We ran r2SCAN+rVV10, for the best-conducting or the mean polarisation on Ti3Te2 (I4/mmm) (remark: above a zero of ε1 at 0.44 eV that is too damped to count) and found that its lowest plasmon energy (best-conducting or mean polarization) is 17.88 eV.
We ran r2SCAN, for the best-conducting or the mean polarisation on Cs7B12H12 (R-3m) (wavelength: 555, thickness: 200) and found that its lowest plasmon energy (best-conducting or mean polarization) is 1.97 eV.
We ran r2SCAN, for the best-conducting or the mean polarisation on FeAl2TiN4 (P3m1, No. 156) (wavelength: 555, thickness: 200) (remark: above a zero of ε1 at 1.10 eV that is too damped to count) and found that its lowest plasmon energy (best-conducting or mean polarization) is 22.34 eV.